Simulation summary

Crystal & Symmetry & Theory & Result & experiment \\
\hline
wurtzite indium(III) antimonide & - & r2SCAN+rVV10 & ρ 5.67 g cm⁻³; decomposition energy (negative if stable) 9 meV/atom; cohesive energy (E$_{coh}$) 2.91 eV per atom & InSb (F-43m): density = 5.76 g/cm³ (solid at its melting point), cohesive energy = 523 kJ/mol (enthalpy of atomization) \\
cubic sodium boride (NaB$_6$) & #221 & DFT (PBEsol) & ρ 2.04 g cm⁻³; decomposition energy (negative if stable) 74 meV/atom; electronic DOS g(E$_F$) 0.18 per eV per atom & NaB6 (phase not stated): density = 2.12 g/cm³ (300 K, pycnometric) \\